* MgPS3F (space group R-3): r2SCAN+rVV10 unit cell volume (hexagonal axes, 36 atoms) 740.2 Å³